First-principles data

Compound; Space group; Theory; Volume of the unit cell (Z = 4) [Å³]
cesium strontium bromide; Pnma; r2SCAN+rVV10; 796.2